DFT results

1. Fe3C-type Pt3Si: DFT-r2SCAN CV,m at 50 K 41.2 J/(mol K), CV,m at 100 K 68.0 J/(mol K), CV,m at 200 K 87.2 J/(mol K), CV,m at 298 K 93.6 J/(mol K), CV,m at 600 K 98.0 J/(mol K), CV,m at 1000 K 99.2 J/(mol K)